Simulation summary

La<sub>2</sub>Pt [P4/mmm]
functional: the RPA on formation and cohesion (on r²SCAN's orbitals)
energy of formation from the elements within the RPA: -0.576 eV per atom